Computed values

With r²SCAN, we obtain for Rh5Cu2GaB2 (No. 127) a permittivity at 633 nm (ε1) of -0.80 and a permittivity at 633 nm (ε2) of 16. With r²SCAN, we obtain for TiNi5Al4 (No. 123) a mean field temperature of 249 K, a Curie Weiss temperature of 249 K and a magnon bandwidth of 269 meV. Calculations on ScFe2Si2 (I4/mmm) with r²SCAN yield a field gradient Vzz (Si) of 0.33 ×10²¹ V/m² and a field gradient's asymmetry (Si) of 0.00. With r2SCAN+rVV10, we obtain for Pm-3m FeNi3(100) on Fm-3m BaTe(100) a shortest distance across of 2.69 Å and an interface dipole of 2.16 eV. With r²SCAN, we obtain for the (112) facet of GaAsO4 (No. 63) a surface energy of 0.53 J/m2. Calculations on Ni6GaGe (No. 123) with r²SCAN yield an interband ε2 (0.5 eV) of 34, an interband ε2 (0.75 eV) of 65, an interband ε2 (1 eV) of 86, an interband ε2 (1.25 eV) of 71, an interband ε2 (1.5 eV) of 50 and an interband ε2 (2 eV) of 27. Calculations on I4/mcm BaTe2(112) on Pna21 MgGeN2(100) with r2SCAN+rVV10 with HSE06 band edges yield a valence offset (film less substrate) of 1.63 eV and a conduction offset (film less substrate) of -1.46 eV. Calculations on La4BiSe3 (I4/mmm) with r2SCAN+rVV10 yield a volume of 30.3 Å³/atom. Calculations on a neutral Nb vacancy in NbSbF10 (P-1) (Nb-rich) with r2SCAN+rVV10 yield a unrelaxed formation energy of 24.18 eV and a change of net moment of 1 μB. With r2SCAN+rVV10, we obtain for C18H18N4O8S2Zn (P-1) a field gradient Vzz (Zn) of -4.08 ×10²¹ V/m², a field gradient's asymmetry (Zn) of 0.19, a quadrupole coupling size (Zn) of 12.0 MHz, a highest NQR line (Zn) of 3.58 MHz, a field gradient Vzz (S) of 14.5 ×10²¹ V/m² and a field gradient's asymmetry (S) of 0.27. Calculations on orthorhombic CaTiO3 (No. 62) with HSE yield a lattice thermal conductivity along a at 300 K by the Boltzmann equation in HSE06 of 3.20 W/(m K), a lattice thermal conductivity along b at 300 K by the Boltzmann equation in HSE06 of 2.89 W/(m K), a lattice thermal conductivity along c at 300 K by the Boltzmann equation in HSE06 of 2.95 W/(m K), a free path beyond which half of the heat is carried at 300 K by the Boltzmann equation in HSE06 of 1.2 nm, a mean lattice thermal conductivity with one isotope of each element at 300 K by the Boltzmann equation in HSE06 of 3.03 W/(m K) and a share of the heat-carrying phonons' scattering that is by four-phonon collisions at 300 K by the Boltzmann equation in HSE06 of 21.0 %. As measured, CaTiO3 (Pnma) has a thermal conductivity of 4.7 W/(m K) (298 K) and a thermal conductivity of 0.0473 W/(cm K), or 4.73 W/(m K) (317.8 K). Calculations on electron transport in AgIn2SbTe2 (No. 119) with r2SCAN with spin–orbit coupling (remark: The undoped crystal's own electrons and holes change the coefficient by 10 μV/K or more up to 10¹⁸ per cm³ at 300 K, up to 10¹⁸ at 600 K and up to 10¹⁹ at 900 K, and the second set's often at heavier doping and lower temperature too. Those values hang on the gap, and on giving electrons and holes the same relaxation time. r2SCAN usually makes a gap too narrow. HSE06 gives these bands a gap of 0.28 eV) yield a Seebeck coefficient at 300 K (doping 1e+18 per cm³) of -91 μV/K and a Seebeck coefficient at 300 K (doping 1e+19 per cm³) of -45 μV/K. Calculations on substitutional N on the S site (NS) in stannite Ag2CdSnS4 (in the growth that favours it most) with r2SCAN+rVV10 with HSE06 band edges yield a formation energy with Fermi level at valence band top (charge +1) of 4.17 eV, a formation energy with Fermi level at valence band top (charge 0) of 3.50 eV and a formation energy with Fermi level at valence band top (charge -1) of 4.31 eV. Calculations on Ce5Zr2O12 (C2/m) with r2SCAN+U yield a nearest neighbours (Zr–O) of 2.06 Å and a nearest neighbours (Ce–O) of 2.38 Å. With r2SCAN+rVV10, we obtain for Ga2SiTe (No. 122) a density of 4.81 g/cm³, an energy above competing phases of 28 meV/atom and a cohesive energy of 3.53 eV/atom. With r²SCAN, we obtain for Ca3C3S (No. 8) an energy above hull of 119 meV/atom, a cohesive energy of 5.36 eV/atom and a density of 2.40 g/cm³.